Calculated properties

Within DFT (r2SCAN), AuV2O6 [C2/c, monoclinic] is found to have an average spin moment per Au atom including induced moments of 0.64 μB.
Within DFT (r2SCAN), GdYZn2As2O2 [P4mm, tetragonal] is found to have an average spin moment per Gd atom including induced moments of 7 μB.
C8H10MnN12 [P-1, triclinic] was studied in r2SCAN+rVV10, where its average spin moment per Mn atom including induced moments equals 5 μB.
Within r2SCAN+U+rVV10, CsMnIn2Br5 [I4/mcm, tetragonal] is found to have an average spin moment per Mn atom including induced moments of 5 μB.
VF3·3H2O [R3m, rhombohedral] was studied in r2SCAN+U+rVV10, where its average spin moment per V atom including induced moments equals 2 μB.
AlCrMoO6 [P4_2nm, tetragonal] was studied in r2SCAN+U, where its average spin moment per Cr atom including induced moments equals 3 μB.
Within DFT (r2SCAN), V(CN2)F [Cmcm, orthorhombic] is found to have an average spin moment per V atom including induced moments of 1.91 μB.
Mg2NiSbO6 [P21/m] was studied in r2SCAN+U, where its average spin moment per Ni atom including induced moments equals 1 μB.